Calculated properties

monoclinic RbGaS$_2$ (space group C2/c, monoclinic) by r²SCAN+rVV10 -> cell volume V (Z = 16) 1659 Å³, volume per atom 25.92 Å³
hexagonal Zr$_3$NiCu$_2$Al$_3$ (space group P-62m, hexagonal) by MACE-MPA-0 (machine-learned potential) -> cell volume (9 atoms) 147.9 Å³